Crystal & Space group & Theory & Result \\
\hline
ScMnCu4Ga2 & P4/mmm, no. 123 & r²SCAN & quadrupole coupling size (Mn) 8.79 MHz; highest NQR line (Mn) 2.64 MHz; field gradient Vzz (Cu) 0.24 ×10²¹ V/m²; field gradient's asymmetry (Cu) 0.62; quadrupole coupling size (Cu) 1.29 MHz; highest NQR line (Cu) 0.686 MHz \\
Ta4MnGe & P4/mcc, no. 124 & r²SCAN & quadrupole coupling size (Mn) 12.1 MHz; highest NQR line (Mn) 3.63 MHz; field gradient Vzz (Ge) 11.3 ×10²¹ V/m²; field gradient's asymmetry (Ge) 0.00; quadrupole coupling size (Ge) 53.6 MHz; highest NQR line (Ge) 8.93 MHz \\
SrAu5Al2 & Immm & r²SCAN & quadrupole coupling size (Al) 9.72 MHz; highest NQR line (Al) 2.74 MHz \\
Sr2CaAg3Bi4 & P-4m2, no. 115 & r²SCAN+rVV10 & quadrupole coupling size (Ca) 0.842 MHz; highest NQR line (Ca) 0.180 MHz \\
Sr3CaBr8 & R-3m & r²SCAN+rVV10 & quadrupole coupling size (Ca) 1.11 MHz; highest NQR line (Ca) 0.238 MHz \\
CaLa2Mn3O9 & P-3c1, no. 165 & r²SCAN+U & quadrupole coupling size (La) 29.2 MHz; highest NQR line (La) 6.26 MHz \\
CrNiIr2 & I4/mmm & r²SCAN & quadrupole coupling size (Ni) 11.6 MHz; highest NQR line (Ni) 5.79 MHz \\
Cu3Au3Ga2 & R32 & r²SCAN & quadrupole coupling size (Ga) 5.94 MHz; highest NQR line (Ga) 2.97 MHz \\